DFT results

Within DFT-r2SCAN, Pd3PtCu12 in P4/mmm is found to have a Cu–Cu nearest-neighbor distance of 2.59 Å, a nearest-neighbour bond length d(Pd–Cu) of 2.60 Å and a nearest-neighbour bond length d(Pt–Cu) of 2.60 Å. Within DFT-r2SCAN, Rb4CuGe2O7 in P-1 is found to have a nearest-neighbour bond length d(Ge–O) of 1.71 Å, a nearest-neighbour bond length d(Cu–O) of 1.97 Å and a nearest-neighbour bond length d(Rb–O) of 2.79 Å. Within r2SCAN+rVV10, Tl6SeS2 in P31m is found to have a nearest-neighbour bond length d(Tl–S) of 2.89 Å and a nearest-neighbour bond length d(Tl–Se) of 2.95 Å. Within DFT-r2SCAN, Mn$_5$Fe in C2/m is found to have a nearest-neighbour bond length d(Mn–Fe) of 2.55 Å. Li$_2$TlCrF$_6$ in C2/c was studied in r2SCAN+U, where its nearest-neighbour bond length d(Li–F) equals 1.82 Å, its nearest-neighbour bond length d(Cr–F) equals 1.90 Å and its nearest-neighbour bond length d(Tl–F) equals 2.63 Å. Within r2SCAN+rVV10, Ba$_8$As$_3$NI$_4$ in R-3m is found to have a nearest-neighbour bond length d(Ba–N) of 2.94 Å, a nearest-neighbour bond length d(Ba–As) of 3.19 Å and a nearest-neighbour bond length d(Ba–I) of 3.62 Å. Within DFT-r2SCAN, Li2Ba2PtO6 in R-3m is found to have a nearest-neighbour bond length d(Li–O) of 1.78 Å, a nearest-neighbour bond length d(Pt–O) of 1.95 Å and a nearest-neighbour bond length d(Ba–O) of 2.85 Å. Within r2SCAN+rVV10, AgRh$_4$Te$_8$ in F-43m is found to have a nearest-neighbour bond length d(Rh–Te) of 2.64 Å and a nearest-neighbour bond length d(Ag–Te) of 2.67 Å. Within DFT-r2SCAN, Ba$_5$Ag$_2$Zn$_5$ in C2/m is found to have a nearest-neighbour bond length d(Ag–Zn) of 2.65 Å, a Zn–Zn nearest-neighbor distance of 3.39 Å, a nearest-neighbour bond length d(Ba–Zn) of 3.40 Å and a nearest-neighbour bond length d(Ba–Ag) of 3.41 Å. Within DFT-r2SCAN, Zr2TaC3 in Pnma is found to have a nearest-neighbour bond length d(Ta–C) of 2.24 Å and a nearest-neighbour bond length d(Zr–C) of 2.30 Å. Ba$_8$PdO$_2$ in C2/m was studied in r2SCAN+rVV10, where its nearest-neighbour bond length d(Ba–O) equals 2.43 Å and its nearest-neighbour bond length d(Ba–Pd) equals 3.12 Å. Within DFT-r2SCAN, Hf6CrAl2 in P-62m is found to have a nearest-neighbour bond length d(Hf–Cr) of 2.67 Å and a nearest-neighbour bond length d(Hf–Al) of 2.94 Å.